Simulation summary

Within r²SCAN+rVV10 with HSE06 band edges, I-42m Cu2CdGeSe4(001) on P-4m2 InGaP2(001) [zincblende (100)] is found to have a valence-band offset (Cu$_2$CdGeSe$_4$ minus InGaP$_2$) of -0.71 eV and a conduction-band offset (Cu$_2$CdGeSe$_4$ minus InGaP$_2$) of -1.66 eV. Within r²SCAN+rVV10 with HSE06 band edges, the cubic Cu$_3$NbS$_4$(110)/cubic ZnS(110) interface is found to have a valence-band offset (Cu$_3$NbS$_4$ minus ZnS) of 0.803 eV and a conduction-band offset (Cu$_3$NbS$_4$ minus ZnS) of -0.0225 eV.